When Fe3Al (Fm-3m) is calculated with r²SCAN, the conventional cell volume is 193.9 Å³, the number of formula units Z is 4 and the volume per atom is 12.12 Å³.
We ran EAM (force field) on B2 TiAl (Pm-3m) and found that its unit-cell volume (Z = 1) is 35.90 Å³.
We ran SevenNet-0 (machine-learned potential) on UCuGa (P63/mmc) and found that its unit cell volume (Z = 2) is 105.7 Å³.
We ran r²SCAN on RbScS2 (R3m) and found that its conventional cell volume (hexagonal axes, 12 atoms) is 293.1 Å³.
We ran GGA-PBEsol on Hg2CrAl3O8 (R-3m) and found that its unit cell volume (hexagonal axes) is 462.2 Å³, its number of atoms in the cell is 42 and its volume per atom is 11.01 Å³.
When ZrSi2 (Cmcm) is calculated with MS2, the unit cell volume is 199.4 Å³ and the number of formula units Z is 4.
When MgYZn2Ga (I-4m2) is calculated with r²SCAN, the unit cell volume is 191.4 Å³ and the number of atoms in the cell is 10.
We ran MACE-MPA-0 (machine-learned potential) on GaAl2N2As (P21) and found that its unit cell volume is 169.6 Å³ and its number of formula units Z is 2.
When AgCdN (P63/mmc) is calculated with PBE+D3(BJ), the volume of the conventional unit cell is 92.86 Å³ and the number of atoms in the cell is 6.
When MoPd (Pmma) is calculated with r²SCAN, the cell volume is 60.11 Å³, the number of formula units Z is 2 and the volume per atom is 15.03 Å³.
When V5Si3B (P63/mcm) is calculated with r²SCAN, the unit cell volume (Z = 2) is 214.0 Å³ and the volume per atom is 11.89 Å³.
We ran optB86b-vdW on In4P3As (Amm2) and found that its unit-cell volume (16 atoms) is 427.0 Å³.